DFT results

1. amorphous Fe65Ni19B16: r2SCAN meta-GGA (remark: a learned potential made the glass) constant-volume specific heat (harmonic approximation, 100 K) 0.237 J/g·K, constant-volume specific heat (harmonic approximation, 150 K) 0.332 J/g·K, constant-volume specific heat (harmonic approximation, 200 K) 0.388 J/g·K, constant-volume specific heat (harmonic approximation, 250 K) 0.422 J/g·K, constant-volume specific heat (harmonic approximation, 300 K) 0.443 J/g·K, constant-volume specific heat (harmonic approximation, 400 K) 0.468 J/g·K
2. amorphous Ti62Nb23La10Zr5 oxide: r²SCAN+rVV10 (remark: a learned potential made the glass) constant-volume specific heat (harmonic approximation, 500 K) 0.656 J/g·K, constant-volume specific heat (harmonic approximation, 600 K) 0.680 J/g·K
3. amorphous Al66Zr34 oxide: r²SCAN+rVV10 (remark: a learned potential made the glass) constant-volume specific heat (harmonic approximation, 100 K) 0.192 J/g·K, constant-volume specific heat (harmonic approximation, 150 K) 0.326 J/g·K, constant-volume specific heat (harmonic approximation, 200 K) 0.441 J/g·K, constant-volume specific heat (harmonic approximation, 250 K) 0.533 J/g·K, constant-volume specific heat (harmonic approximation, 300 K) 0.603 J/g·K, constant-volume specific heat (harmonic approximation, 400 K) 0.698 J/g·K
4. amorphous Ta0.59La0.41Ox: r²SCAN+rVV10 (remark: a learned potential made the glass) constant-volume specific heat (harmonic approximation, 100 K) 0.140 J/g·K, constant-volume specific heat (harmonic approximation, 150 K) 0.199 J/g·K, constant-volume specific heat (harmonic approximation, 200 K) 0.244 J/g·K, constant-volume specific heat (harmonic approximation, 250 K) 0.277 J/g·K, constant-volume specific heat (harmonic approximation, 300 K) 0.301 J/g·K, constant-volume specific heat (harmonic approximation, 400 K) 0.332 J/g·K
5. Ni–Pt–B glass (61 at.% Ni, 22 at.% Pt and 17 at.% B): r2SCAN meta-GGA (remark: a learned potential made the glass) constant-volume specific heat (harmonic approximation, 100 K) 0.163 J/g·K, constant-volume specific heat (harmonic approximation, 150 K) 0.215 J/g·K, constant-volume specific heat (harmonic approximation, 200 K) 0.244 J/g·K, constant-volume specific heat (harmonic approximation, 250 K) 0.262 J/g·K, constant-volume specific heat (harmonic approximation, 300 K) 0.274 J/g·K, constant-volume specific heat (harmonic approximation, 400 K) 0.288 J/g·K
6. amorphous zinc indium oxide (In/(Zn+In) = 0.41): r²SCAN+rVV10 (remark: a learned potential made the glass) constant-volume specific heat (harmonic approximation, 100 K) 0.200 J/g·K, constant-volume specific heat (harmonic approximation, 150 K) 0.284 J/g·K, constant-volume specific heat (harmonic approximation, 200 K) 0.347 J/g·K, constant-volume specific heat (harmonic approximation, 250 K) 0.391 J/g·K, constant-volume specific heat (harmonic approximation, 300 K) 0.423 J/g·K, constant-volume specific heat (harmonic approximation, 400 K) 0.461 J/g·K
7. amorphous Ti51Nb32Ta17 oxide: r²SCAN+rVV10 (remark: a learned potential made the glass) constant-volume specific heat (harmonic approximation, 500 K) 0.588 J/g·K, constant-volume specific heat (harmonic approximation, 600 K) 0.610 J/g·K
8. amorphous Sb–Te–Se–S (38 at.% Sb, 24 at.% Te, 14 at.% Se and 24 at.% S): r²SCAN+rVV10 (remark: a learned potential made the glass) constant-volume specific heat (harmonic approximation, 500 K) 0.257 J/g·K, constant-volume specific heat (harmonic approximation, 600 K) 0.258 J/g·K
9. amorphous In0.51Zn0.22Sn0.18Hf0.09Ox: r²SCAN+rVV10 (remark: a learned potential made the glass) constant-volume specific heat (harmonic approximation, 500 K) 0.425 J/g·K, constant-volume specific heat (harmonic approximation, 600 K) 0.437 J/g·K
10. amorphous Si0.43La0.24Nb0.19Bi0.14Ox: r²SCAN+rVV10 (remark: a learned potential made the glass) constant-volume specific heat (harmonic approximation, 100 K) 0.186 J/g·K, constant-volume specific heat (harmonic approximation, 150 K) 0.266 J/g·K, constant-volume specific heat (harmonic approximation, 200 K) 0.328 J/g·K, constant-volume specific heat (harmonic approximation, 250 K) 0.377 J/g·K, constant-volume specific heat (harmonic approximation, 300 K) 0.415 J/g·K, constant-volume specific heat (harmonic approximation, 400 K) 0.468 J/g·K
11. amorphous hafnium aluminum oxynitride (Hf0.51Al0.49O0.952N0.535): r²SCAN+rVV10 (remark: a learned potential made the glass) constant-volume specific heat (harmonic approximation, 100 K) 0.126 J/g·K, constant-volume specific heat (harmonic approximation, 150 K) 0.197 J/g·K, constant-volume specific heat (harmonic approximation, 200 K) 0.257 J/g·K, constant-volume specific heat (harmonic approximation, 250 K) 0.306 J/g·K, constant-volume specific heat (harmonic approximation, 300 K) 0.343 J/g·K, constant-volume specific heat (harmonic approximation, 400 K) 0.392 J/g·K
12. amorphous Al61Mg17B14Ti8 oxide: r²SCAN+rVV10 (remark: a learned potential made the glass) constant-volume specific heat (harmonic approximation, 500 K) 1.02 J/g·K, constant-volume specific heat (harmonic approximation, 600 K) 1.08 J/g·K